Calculated properties

crystal	symmetry	case	theory	remark	result
CaMnBeP2	P4/nmm	(102) surface	r2SCAN	-	surface energy 0.60 J m-2
monoclinic zinc metasilicate pyroxene	-	N_O defect, Wyck. 8f, x/a = 0.14, y/b = 0.47, z/c = 0.47	r2SCAN with HSE06 band edges	-	PL band width W(300 K) for electron capture by the 0 state 0.79 eV
Na4Ga3Ge3O12(BH4) sodalite	-	-	r2SCAN	-	EFG asymmetry parameter η at the O site 0.56; modulus of the oxygen nuclear quadrupole coupling e²Qq/h 6.17 MHz; O NQR frequency ν_NQR (highest line) 1.75 MHz
Am1 O6 Pd1 Sr2	P2_1/c, no. 14	-	HSE06	-	theoretical smallest direct band-gap energy Eg,dir 1.84 eV
Ge2 O6 Sn1	C2/c, no. 15	-	r2SCAN	-	D_calc 4.99 g/cm³; E_hull (compound itself excluded from the hull) 87 meV atom⁻¹; cohesion energy 4.83 eV per atom
Ba1 Co1 Ir1 P2	I-4m2, no. 119	-	r2SCAN	-	modulus of the cobalt nuclear quadrupole coupling e²Qq/h 40.1 MHz; Co NQR frequency ν_NQR (highest line) 8.60 MHz; main component Vzz of the EFG tensor at P -2.38 ×10²¹ V/m²; EFG asymmetry parameter η at the P site 0.39
Ba2Ag3Ga4Sn	P-4m2	-	r2SCAN	-	dNN(Ag–Ga) 2.68 Å; dNN(Ga–Sn) 2.81 Å; dNN(Ba–Ga) 3.50 Å
F1 Ge1 O4 P1	Pnma, no. 62	-	r2SCAN	-	B/G ratio 1.47; longitudinal elastic wave velocity (vl) 6.85 km/s; shear wave velocity 4.09 km/s; vm 4.53 km/s; TD 607 K; minimum lattice thermal conductivity 1.7 W/(m·K)
Mg2 P1 Se1	R3m, no. 160	-	r2SCAN	-	phonon free energy at 50 K 37 meV atom⁻¹; phonon free energy at 100 K 34 meV atom⁻¹; phonon free energy at 200 K 18 meV atom⁻¹; phonon free energy at 298 K -8 meV atom⁻¹; phonon free energy at 600 K -129 meV atom⁻¹; phonon free energy at 1000 K -349 meV atom⁻¹
NbMn8Co3	P3m1	-	PBEsol	-	lattice parameter a 4.558 Å; lattice parameter c 7.433 Å; D_calc 8.807 g/cm³; mean NN distance 2.333 Å
Ag2 Al1 Ti1	P4/mmm, no. 123	in the TiCu2Al lattice	r2SCAN	-	mean NN distance 2.576 Å; mean distance d_avg of the 13 nearest atoms from the Ag site 2.726 Å
Mn1 Ni1 Sn1	P6_3/mmc, no. 194	-	PBEsol	without LO-TO splitting	highest Γ-point phonon frequency 249 cm^-1